## K₂Cu₃SiF₁₂ in Pn3̄m
r2SCAN+rVV10 results
largest atom-resolved magnetic moment: 0.72 μB
J_s: 0.00 T
FM stabilisation energy against the most favourable competing order: -96.4 meV per magnetic atom

## Zr₂MoN in P6₃/mmc
PET-MAD-S 1.6 (machine-learned potential) results
lowest ω_opt(Γ) (< 0 if imaginary): -66.39 cm^-1

## HfSe2, sheet, two layers, parallel, Se over Se
PBE+D3(BJ) results
interlayer binding energy of the bilayer: 0.276 J/m2

## Na₅TlS₄ in Pmn2₁
HSE06 results
calculated E_g^dir: 2.60 eV

## PrRe₂Os₂B₄ in P4̄
PBE results
average volume per atom: 13.1 A^3/atom

## Co₂Pd₂Au in C2/m
PBE results
total magnetic moment per atom: 0.86 μ_B/atom

## Ti₂ReFe in Fm3̄m
r2SCAN results
FM stabilisation energy against the most favourable competing order: 65 meV per magnetic atom

## Tl2MnPdF6 in P4/mmm
r2SCAN+U results
density: 7.31 g/cm^3
energy relative to competing phases: 20 meV atom⁻¹

## D019 ZrNi₃
PBEsol results
ρ_ph(300 K) in the ab plane: 24.97 μΩ-cm
c-axis resistivity due to electron-phonon scattering at 300 K: 15.55 μΩ-cm
electron-phonon interaction constant lambda: 0.144
electronic mean free path ℓ at 300 K: 40.78 nm

## CaAlSiH in P3m1, temperature: 300, bands: hse06, carriers: holes, doping: 19
AMSET without the carriers' screening of phonons (r2SCAN's bands fitted to HSE06's, with spin-orbit coupling) results
S (AMSET, p = 10¹⁹ cm⁻³, T = 300 K): 175 uV/K
AMSET-calculated p-type power factor maximized over carrier concentration at 300 K: 4.7 μW/(cm K²)
figure of merit zT at 300 K and optimal hole doping, using an assumed value of κ_l: 0.12

## La₃Ir₂PtZn₃ in P6̄2m
r2SCAN results
modulus of rigidity (G): 28 GPa
modulus of elasticity: 77 GPa

## Ba2ZnWO6 in Fm-3m
PBE0@PBE results
calculated band-gap energy: 5.53 eV

## MgGeN₂ in P3m1, -3% biaxial strain in the (0001) plane
PBEsol results
incompressibility: 167 GPa

## greenockite (CdS)
LDA results
calculated band-gap energy: 1.23 eV
measured: band gap 2.4 eV (bulk)

## Li₂SrNF in Cmcm
r2SCAN+rVV10 results
frequency of the lowest-lying optical mode: 93 cm^-1
highest zone-centre phonon wavenumber with the longitudinal-optical (LO) correction: 607 cm^-1
total hyperbolic bandwidth: 336 cm^-1

## TiCrC₂ in P6₃/mmc
r2SCAN results
density: 5.43 g/cm^3
energy relative to competing phases: 330 meV atom⁻¹
atomization energy per atom: 6.01 eV/atom
electronic DOS g(E_F): 0.10 per eV per atom